Simulation summary

* tetragonal SrCrF<sub>4</sub> (space group I4/mcm, #140): r²SCAN+U (remark: the magnetic order is undecided) magnetic moment 4.00 μB per formula unit
* cubic LiCu<sub>4</sub>Ge (space group F-43m, #216): PBEsol net moment 0.00 μB/formula unit
* tetragonal InTe: r2SCAN net magnetic moment 0.00 μB per formula unit
* hexagonal NaSrAs (space group P-62m, #189): r2SCAN total magnetic moment per formula unit 0.00 Bohr magnetons
* tetragonal NaAm<sub>5</sub>Se<sub>8</sub> (space group I-4, #82): r²SCAN+rVV10 total magnetic moment 30.00 μB/formula unit
* orthorhombic Ba<sub>2</sub>Ge<sub>2</sub>BN (space group Imm2, #44): r2SCAN magnetic moment 0.00 μB/formula unit
* orthorhombic PtSbAs (space group Pca2<sub>1</sub>, #29): r²SCANh net magnetic moment 0.00 μB per formula unit
* orthorhombic YGa (space group Cmcm, #63): PBE magnetic moment per formula unit 0.00 μB